Calculated properties

crystal & symmetry & case & theory & result \\
\hline
CeTl2KCl6 & P21/c & - & hybrid DFT (HSE06) & computed smallest valence-to-conduction band separation at the same k-point 4.67 eV \\
FeBiSbO6 & P312 & at 300 K & r2SCAN+U & ω at 50% κph accumulation (100 nm grains) 71 cm^-1; ω at 90% κph accumulation (100 nm grains) 268 cm^-1 \\